When Ca5C4S [Cm] is calculated with r²SCAN, the magnetic polarization J is 0.022 T and the spin polarization of the density of states at the Fermi level is -18 %.